According to DFT-r2SCAN, Cd8InMn3Ni9 in Pm (remark: the magnetic order is undecided) has a net magnetic moment per formula unit of 15.29 μB.

According to DFT-r2SCAN, GeNi7 in Fm-3m has a total spin moment of 3.79 μB/formula unit.